DFT results

Within PBEsol, Sn$_{4}$SSe$_{2}$Te (#123) is found to have a volume of the conventional unit cell of 215.4 Å³, a number of formula units Z of 1 and a volume per atom of 26.93 Å³.
Within r2SCAN+rVV10, Sr$_{2}$FeNbO$_{6}$ (#123) is found to have a cell volume V of 125.6 Å³ and a number of atoms in the cell of 10.
Cd$_{3}$HgSe$_{2}$Te$_{2}$ (#38) was studied in PET-OMat-S (machine-learned potential), where its unit cell volume equals 531.9 Å³ and its number of formula units Z equals 2.
Within PET-OMat-S (machine-learned potential), PbSn$_{4}$Se$_{5}$ (#139) is found to have a unit cell volume of 565.4 Å³ and a number of atoms in the cell of 20.
Within PBEsol, Bi4SnSiO10 (Cm) is found to have a unit cell volume of 471.0 Å³ and a number of formula units Z of 2.
Within r2SCAN+rVV10, Ba$_{4}$AuSb$_{2}$ (#166) is found to have a unit cell volume (hexagonal axes, 21 atoms) of 831.0 Å³ and a volume per atom of 39.57 Å³.
Within r2SCAN, CsAuICl$_{2}$ (#139) is found to have a unit cell volume (20 atoms) of 722.6 Å³.
Within PBEsol, VTiTaGe$_{3}$ (#44) is found to have a unit cell volume (Z = 2) of 199.1 Å³ and a volume per atom of 16.59 Å³.
SrCuZnAs2 (C2) was studied in PET-OMAD-S (machine-learned potential), where its cell volume V (30 atoms) equals 592.7 Å³.
Hf$_{3}$Zr$_{2}$C$_{5}$ (#166) was studied in PET-OMat-S (machine-learned potential), where its cell volume V (hexagonal axes) equals 382.1 Å³ and its number of formula units Z equals 3.
Within PBE+D3(BJ), AuO$_{2}$ (#141) is found to have a unit cell volume (Z = 4) of 167.9 Å³ and a volume per atom of 13.99 Å³.
Within PBEsol, BaCuPO$_{4}$ (#82) is found to have a conventional cell volume of 228.9 Å³ and a number of formula units Z of 2.
Within r2SCAN+rVV10, InO (#139) is found to have a volume of the unit cell (Z = 4) of 144.2 Å³.
Within rVV10, WReS4 (P-1) is found to have a unit cell volume (Z = 2) of 230.0 Å³.
Pt3Sn2SeS9 (Cm) was studied in rev-vdW-DF2, where its cell volume (30 atoms) equals 619.1 Å³.
Cu$_{3}$PS$_{4}$ (#31) was studied in AM05, where its conventional cell volume equals 269.1 Å³, its number of atoms in the cell equals 16 and its volume per atom equals 16.82 Å³.